Simulation summary

With PBE+U, we obtain for Rb3MnF5 (P4/mbm) a unit cell volume (Z = 2) of 381.8 Å³.

With r²SCAN, we obtain for monoclinic Y4CoRhPd (P2/m, monoclinic) a unit cell volume (Z = 2) of 312.2 Å³.

Calculations on B19 WIr (Pmma) with GGA-PBEsol yield a unit cell volume of 58.98 Å³, a number of formula units Z of 2 and a volume per atom of 14.75 Å³.

Calculations on tetragonal KCr2F5 (P4/mmm, tetragonal) with r2SCAN+U+rVV10 yield a unit cell volume (Z = 1) of 109.0 Å³.

With GFN1-xTB (tight binding), we obtain for wurtzite Si0.5Ge0.5 (P6_3mc, hexagonal) a unit cell volume of 92.64 Å³ and a number of atoms in the cell of 4.

Calculations on tetragonal Ga2GeSb (I-42d, tetragonal) with r2SCAN+rVV10 yield a unit cell volume of 407.2 Å³ and a number of atoms in the cell of 16.

Calculations on tetragonal Nb3WCo2 (P4/mmm, tetragonal) with SevenNet-0 (machine-learned potential) yield a unit cell volume (Z = 1) of 93.03 Å³ and a volume per atom of 15.50 Å³.

Calculations on MgHgZn3Se5 (R3m) with PBE+D3 (remark: doubtful: the cell isn't fully relaxed) yield a unit cell volume (hexagonal axes) of 745.4 Å³ and a number of formula units Z of 3.

Calculations on orthorhombic Na3BaAs2 (Immm, orthorhombic) with r2SCAN+rVV10 yield a unit cell volume of 645.6 Å³ and a number of formula units Z of 4.

Calculations on hexagonal CsCdF3 (P6_3/mmc, hexagonal) with r²SCAN yield a unit cell volume (10 atoms) of 216.5 Å³.

With MACE-MPA-0 (machine-learned potential), we obtain for cubic GdRh3B (Pm-3m, cubic) a unit cell volume (5 atoms) of 75.21 Å³.

With r2SCAN+rVV10, we obtain for tetragonal Al2CTe (I-42d, tetragonal) a unit cell volume of 296.8 Å³ and a number of atoms in the cell of 16.

Calculations on VO(SO4) (Cc) with r2SCAN+U+rVV10 yield a unit cell volume (56 atoms) of 637.3 Å³.

Calculations on rhombohedral Ti3Mo3Cu7 (R3m, rhombohedral) with EAM (force field) yield a unit cell volume (hexagonal axes) of 549.4 Å³ and a number of atoms in the cell of 39.

Calculations on hexagonal YCdGa (P-6m2, hexagonal) with r²SCAN yield a unit cell volume (Z = 1) of 66.81 Å³.

With HSE06, we obtain for CuPt-ordered Ga0.5Al0.5As a unit cell volume (hexagonal axes, 12 atoms) of 275.2 Å³.

Calculations on monoclinic Mg3CdHg4Se8 (C2, monoclinic) with PET-OMat-S (machine-learned potential) (remark: doubtful: it relaxed to a cell whose proportions differ from the given one's by over 8%) yield a unit cell volume of 907.7 Å³, a number of atoms in the cell of 32 and a volume per atom of 28.36 Å³.

Calculations on cubic La3YAl4O12 (Im-3m, cubic) with GGA-PBEsol yield a unit cell volume of 421.2 Å³ and a number of formula units Z of 2.

Calculations on orthorhombic BaSrRu2O6 (Imm2, orthorhombic) with r²SCAN yield a unit cell volume of 252.1 Å³ and a number of formula units Z of 2.

With r²SCAN, we obtain for orthorhombic CaYNiGa3 (Pmmn, orthorhombic) a unit cell volume of 244.2 Å³, a number of atoms in the cell of 12 and a volume per atom of 20.35 Å³.

With r²SCAN, we obtain for Au3In (Pmmn) a unit cell volume (8 atoms) of 147.6 Å³.

Calculations on triclinic Zn4Sn2SiGeN8 (P1, triclinic) with r²SCAN yield a unit cell volume of 193.8 Å³ and a number of formula units Z of 1.

With r²SCAN, we obtain for monoclinic CuMgP2O7 (P2_1/c, monoclinic) a unit cell volume of 473.4 Å³, a number of atoms in the cell of 44 and a volume per atom of 10.76 Å³.

Calculations on rhombohedral As3Se4 (R-3m, rhombohedral) with vdW-DF3-opt1 yield a unit cell volume (hexagonal axes) of 470.8 Å³ and a number of formula units Z of 3.